{"compound": "orthorhombic KCNS", "method": "DFT (PBEsol)", "cell volume [Å³]": 328.0, "number of formula units Z": 4}
{"compound": "LuLiSiCO6", "space_group": "R3", "method": "WC", "cell volume (hexagonal axes, 30 atoms) [Å³]": 332.5}
{"compound": "Zr5Se2S2", "space_group": "C2/m", "method": "r2SCAN meta-GGA", "conventional cell volume (Z = 2) [Å³]": 383.1, "volume per atom [Å³]": 21.28}
{"compound": "marcasite-type OsSb2", "method": "DFT (PBEsol)", "unit cell volume (6 atoms) [Å³]": 127.7}
{"compound": "Al8BC5", "space_group": "R-3m", "method": "r2SCAN+rVV10", "unit-cell volume (hexagonal axes) [Å³]": 492.7, "number of atoms in the cell": 42, "volume per atom [Å³]": 11.73}
{"compound": "Ga2Cu2Pt", "space_group": "R3m", "method": "DFT (PBE)", "cell volume (hexagonal axes) [Å³]": 218.6, "number of atoms in the cell": 15}
{"compound": "ZnZr2HfO", "space_group": "Cmc2_1", "method": "HSE06 hybrid DFT", "cell volume V (Z = 4) [Å³]": 334.4}
{"compound": "Cd2Os2Ti3", "space_group": "I4/mmm", "method": "r2SCAN meta-GGA", "conventional cell volume (Z = 2) [Å³]": 234.8}
{"compound": "AlGa2As2Sb", "space_group": "I-4m2", "method": "PET-MAD-S 1.6 (machine-learned potential)", "conventional cell volume (Z = 2) [Å³]": 297.4, "volume per atom [Å³]": 24.78}
{"compound": "HfNb4N5", "space_group": "C2/m", "method": "r2SCAN meta-GGA", "cell volume [Å³]": 219.4, "number of atoms in the cell": 20}
{"compound": "W3MoSe8", "space_group": "P-6m2", "method": "GFN1-xTB (tight binding)", "cell volume [Å³]": 228.5, "number of atoms in the cell": 12}
{"compound": "Li6Mg5Al", "space_group": "P3m1", "method": "DFT (PBE)", "unit cell volume (12 atoms) [Å³]": 239.9}
{"compound": "Sn2AuPt", "space_group": "Pmmn", "method": "r2SCAN meta-GGA", "unit cell volume (Z = 2) [Å³]": 175.5, "volume per atom [Å³]": 21.94}
{"compound": "Co21Lu2B6", "space_group": "Fm-3m", "method": "DFT (PBE)", "volume of the unit cell (116 atoms) [Å³]": 1196}
{"compound": "Co5Se4I2", "space_group": "P-3m1", "method": "r2SCAN+rVV10", "volume of the unit cell [Å³]": 209.2, "number of atoms in the cell": 11}
{"compound": "Cu2BaGeS4", "space_group": "P3_121", "method": "HSE06 hybrid DFT", "volume of the unit cell [Å³]": 526.3, "number of atoms in the cell": 24}